When Pd2CuSn (P4/mmm) is calculated with DFT-r2SCAN, the cell volume is 61.41 Å³ and the number of atoms in the cell is 4.
We ran HSEsol on CdZn3Se2Te2 (R3m) and found that its unit cell volume (hexagonal axes, 24 atoms) is 635.4 Å³.
We ran DFT-r2SCAN on Ga2AlNP2 (Imm2) and found that its volume of the conventional unit cell is 200.1 Å³ and its number of atoms in the cell is 12.
We ran r2SCAN+rVV10 on monoclinic F3H2O (P2) and found that its unit cell volume (12 atoms) is 122.6 Å³.
When trigonal BInN2 (P3m1) is calculated with PET-OMat-S (machine-learned potential), the volume of the conventional unit cell is 43.07 Å³, the number of atoms in the cell is 4 and the volume per atom is 10.77 Å³.
When monoclinic C2NbSi (Cm) is calculated with SevenNet-0 (machine-learned potential), the unit cell volume is 465.4 Å³ and the number of formula units Z is 10.
We ran WC on tetragonal AgORb (I4/mmm) and found that its cell volume (Z = 8) is 574.2 Å³ and its volume per atom is 23.92 Å³.
We ran rev-vdW-DF2 on orthorhombic S4WZr (Cmm2) and found that its unit cell volume is 240.7 Å³, its number of atoms in the cell is 12 and its volume per atom is 20.06 Å³.
When tetragonal O6Sr2TiZr (P4mm) is calculated with DFT-PBE, the unit cell volume is 135.1 Å³, the number of formula units Z is 1 and the volume per atom is 13.51 Å³.
We ran rSCAN on MgCoIrSn (F-43m) and found that its conventional cell volume is 243.9 Å³, its number of atoms in the cell is 16 and its volume per atom is 15.24 Å³.
When theta-alumina is calculated with vdW-DF2, the unit cell volume (Z = 4) is 202.8 Å³.
We ran MS0 on tetragonal AgInTe2 (silver indium telluride) (P-4m2) and found that its volume of the unit cell (Z = 1) is 133.1 Å³ and its volume per atom is 33.27 Å³.
We ran DFT-r2SCAN on cubic NiTa7 (Im-3m) and found that its unit cell volume (16 atoms) is 273.2 Å³ and its volume per atom is 17.07 Å³.
When SbTe4 (P4/mcc) is calculated with DFT-PBE, the cell volume V is 336.2 Å³ and the number of formula units Z is 2.
When cubic Mg (magnesium) (Fm-3m) is calculated with MACE-MPA-0 (machine-learned potential), the cell volume (4 atoms) is 91.63 Å³ and the volume per atom is 22.91 Å³.
When tetragonal AlV (P4/mmm) is calculated with DFT-PBE, the cell volume is 28.71 Å³ and the number of formula units Z is 1.
When β-strontium bromide (Fm-3m) is calculated with DFT-PBEsol, the unit cell volume (Z = 4) is 391.3 Å³.
We ran DFT (LDA) on trigonal GaGeP (P3m1) and found that its cell volume is 124.9 Å³ and its number of atoms in the cell is 6.
We ran r2SCAN+rVV10 on monoclinic RbGeCl3 (rubidium germanium chloride) (P21/m) and found that its unit cell volume is 295.5 Å³, its number of atoms in the cell is 10 and its volume per atom is 29.55 Å³.
We ran r2SCAN+U on monoclinic BaNpO2(PO4)·H2O (P21/c) and found that its cell volume V is 626.9 Å³ and its number of formula units Z is 4.
We ran DFT-HSE06 on chalcopyrite zinc tin arsenide and found that its volume of the conventional unit cell (Z = 4) is 408.0 Å³.
When InGaP2 (P3m1) is calculated with PW91, the cell volume is 94.90 Å³ and the number of atoms in the cell is 4.
We ran DFT-PBE on α-CTa2 and found that its unit cell volume is 41.62 Å³ and its number of atoms in the cell is 3.
We ran DFT-r2SCAN on hexagonal La2O9Si3 (P63/m) and found that its unit cell volume (28 atoms) is 405.2 Å³.
When tetragonal AgAuCu2 (P4/mmm) is calculated with EAM (force field), the unit-cell volume (Z = 1) is 58.35 Å³.
We ran rev-vdW-DF2 on monoclinic AsTe4Ti (P2/m) and found that its volume of the conventional unit cell is 168.8 Å³ and its number of atoms in the cell is 6.
When B-type lutetium oxide is calculated with DFT-r2SCAN, the conventional cell volume is 385.5 Å³, the number of atoms in the cell is 30 and the volume per atom is 12.85 Å³.
We ran HSE06+D3(BJ) on monoclinic GaIn2Se3 (C2/m) and found that its cell volume is 630.6 Å³ and its number of formula units Z is 4.
When orthorhombic GeSiTi (F222) is calculated with DFT-r2SCAN, the cell volume is 357.6 Å³ and the number of formula units Z is 8.
When MoSi2-type Al2Fe is calculated with DFT (LDA), the volume of the conventional unit cell is 72.87 Å³ and the number of atoms in the cell is 6.
We ran DFT-r2SCAN on hexagonal YPO4 (yttrium phosphate) (P6222) and found that its cell volume V (Z = 3) is 367.7 Å³.
We ran PET-OMat-S (machine-learned potential) on CaSi3Ge (Fmm2) and found that its conventional cell volume (20 atoms) is 393.4 Å³ and its volume per atom is 19.67 Å³.